First-principles data

When Al2TiS4 in Pnma, orthorhombic is calculated with r2SCAN+rVV10, the density ρ is 2.96 g/cm^3, the energy above the lowest-energy combination of other phases is 88 meV atom⁻¹ and the energy of cohesion is 4.83 eV atom⁻¹.